crystal & space group & method & remark & result \\
\hline
BaMgPdCd & Cm & HSE12s & - & unit cell volume 232.2 Å³; number of formula units Z 2; volume per atom 29.02 Å³ \\
ordered PbHf0.5Ti0.5S3 & Pmm2, orthorhombic & SevenNet-0 (machine-learned potential) & doubtful: it relaxed to a cell whose proportions differ from the given one's by over 8% & unit cell volume 242.5 Å³; number of atoms in the cell 10 \\